Simulation summary

When Sr4Li4As3P (space group Pm) (at 2 GPa) is calculated with HSE06, the lattice parameter a is 7.492 Å, the unit-cell parameter b is 4.438 Å, the unit-cell parameter c is 7.845 Å, the volumetric mass density is 4.036 g/cm³, the avg. NN distance rNN is 2.770 Å and the minimum first-shell coordination distance d_min of As is 2.621 Å.